Simulation summary

With r2SCAN meta-GGA, we obtain for the (114) surface of FeCo5Ga2 [I4/mmm] a surface energy of 2.00 J/m².